[vdW-DF-cx] VNi3 (P6_3/mmc, no. 194), (10-10)-oriented surface, 8.5 Å film (remark: doubtful: it includes the strain energy of another functional's geometry): specific surface energy = 3.04 J m-2
[r²SCAN] Sr2Ag3Sn5 (Ibam, no. 72): nearest-neighbour bond length d(Ag–Sn) = 2.70 angstrom, nearest-neighbour bond length d(Sr–Sn) = 3.44 angstrom
[r²SCAN] Na2FeSe2 (Ibam, no. 72): sodium electric field gradient (V_zz) = -0.29 ×10²¹ V/m², η_Q(Na) = 0.50, unsigned quadrupole coupling constant (QCC) of Na = 0.732 MHz, highest-frequency Na NQR line = 0.381 MHz, iron electric field gradient (V_zz) = -3.19 ×10²¹ V/m², η_Q(Fe) = 0.66
[r²SCAN+U] Li4SrCu3F12 (Im-3, no. 204): η_Q(Cu) = 0.13, unsigned quadrupole coupling constant (QCC) of Cu = 86.1 MHz, highest-frequency Cu NQR line = 43.2 MHz, fluorine electric field gradient (V_zz) = 7.40 ×10²¹ V/m², η_Q(F) = 0.16
[SCAN+rVV10] Au2GeSe3 (Cc) (remark: doubtful): CBM effective mass = 0.95 m0
[r²SCAN] Hf2Rh5Al (Pbam, no. 55): reflectivity at 450 nm = 52 %, reflectivity at 550 nm = 52 %, reflectivity at 633 nm = 51 %, reflectivity at 650 nm = 50 %
[r²SCAN] BaPd2As2 (I4/mmm): real part of the dielectric constant at a wavelength of 633 nm = -0.33, ε_2 at 633 nm = 10
[r²SCAN+rVV10 with HSE06 band edges] CaAl2Te4 (P4/nbm), Mg on Al's site, site 2d at 0.75 0.25 0.5 (remark: further charges may be stable): N_unpaired (q = 0) = 1, N_unpaired (q = -1) = 0.00
[r²SCAN] Ba2Sr3CaMg2Si4O16 (Pm, no. 6): average electronic permittivity ε_el = 3.15
[HSE06] CdInPS (R3m), Cd 3d5/2 core level: core-electron binding energy (CEBE) measured from the VB top = 402.00 eV
[MACE-MPA-0 (machine-learned potential)] Ba2Ca2As2O (I4/mmm, no. 139) (remark: without LO-TO splitting): highest-frequency Γ mode without LO–TO splitting = 305 cm-1
[HSE06 + spin-orbit coupling] InAs/InP0.375As0.625 heterostructure, coherently strained to (110)-oriented InAs: band offset CBM(InAs0.625P0.375) − CBM(InAs) = 0.108 eV, band offset VBM(InAs) − VBM(InAs0.625P0.375) = 0.103 eV, calculated bandgap of InAs = 0.300 eV, calculated bandgap of InP0.375As0.625 = 0.510 eV
[r²SCAN+rVV10] FrHgCmSe3 (Cmcm): avg. Bader charge (Fr) = 0.82 e, avg. Bader charge (Hg) = 0.24 e, average QTAIM charge on Cm = 1.78 e, avg. Bader charge (Se) = -0.95 e
[r²SCAN+rVV10] Y5Ga2Bi2 (Cmce, no. 64): density of states at the Fermi level = 0.26 per eV per atom
[r²SCAN] InGa5 (Cmmm): average atomic basin volume of indium from Bader analysis = 21.6 Å^3, average atomic basin volume of gallium from Bader analysis = 18.9 Å^3
[r²SCAN] Ca4Bi6O13 (Amm2): α_h = 3.52, polaron binding energy E_p (holes) = 158 meV, polaron-renormalized hole effective mass = 3.0 m0, average LO phonon energy = 43 meV